DFT results

We ran r2SCAN on K3Zn2Cl2F5 (space group I4/mmm) and found that its energy above hull (E_hull) is 15 meV atom⁻¹, its cohesive energy of the solid is 3.62 eV per atom and its crystallographic density Dx is 3.42 g/cc.